First-principles data

- MnP-type tungsten monophosphide (space group Pnma): DFT (r2SCAN) unit-cell volume (8 atoms) 116.3 Å³
- hexagonal Ta4AlC3 (space group P63/mmc): LAK unit-cell volume (16 atoms) 207.8 Å³, volume per atom 12.99 Å³
- orthorhombic PbAl2O4 (lead aluminate) (space group Ama2): DFT (r2SCAN) unit-cell volume 398.4 Å³, number of formula units Z 4
- hexagonal WFe5 (space group P-62m): EAM (force field) unit-cell volume 72.14 Å³, number of formula units Z 1
- rhombohedral ZnInAsSe (space group R3m): HSE06+D3 unit-cell volume (hexagonal axes) 299.5 Å³, number of atoms in the cell 12
- hexagonal MnS (manganous sulfide) (space group P63/mmc): DFT (PBE) unit-cell volume (4 atoms) 64.53 Å³
- tetragonal Pt3AuZn4 (space group P4/mmm): DFT (PBEsol) unit-cell volume (Z = 1) 114.5 Å³
- CuGaSn (space group P4/nmm): optB86b-vdW unit-cell volume (Z = 2) 116.3 Å³, volume per atom 19.39 Å³
- ZnAlON (space group Pca21): hybrid DFT (HSE06) unit-cell volume 176.8 Å³, number of atoms in the cell 16
- orthorhombic Zn3Se2Te (space group Imm2): DFT (PBE) unit-cell volume (12 atoms) 304.4 Å³
- rhombohedral BeCuP (space group R-3m): DFT (PBEsol) unit-cell volume (hexagonal axes) 221.4 Å³, number of atoms in the cell 18
- Ba3BiP (space group P21/c): r²SCAN+rVV10 unit-cell volume 806.4 Å³, number of atoms in the cell 20